[r²SCAN+rVV10] RbInSe2 (#15): volume of the unit cell (64 atoms) = 2118 Å³
[r²SCAN] Pd4PtHgSe (#123): volume of the unit cell = 116.3 Å³, number of formula units Z = 1, volume per atom = 16.62 Å³
[PBE] Na2FI (#166): volume of the unit cell (hexagonal axes, 12 atoms) = 285.1 Å³
[r²SCAN+rVV10] rock-salt LaSb (Fm-3m): volume of the unit cell = 278.6 Å³, number of atoms in the cell = 8
[r²SCAN] Li3InRh2O6 (#12): volume of the unit cell = 237.6 Å³, number of atoms in the cell = 24
[AM05] Cs2ZnGe3Se8 (#19) (remark: it relaxed far from the starting structure): volume of the unit cell (Z = 4) = 1865 Å³
[PBEsol] Ba4Y3LuO10 (#8): volume of the unit cell = 645.9 Å³, number of formula units Z = 2
[PBEsol] Na2PdS2 (Cmc21): volume of the unit cell = 394.5 Å³, number of atoms in the cell = 20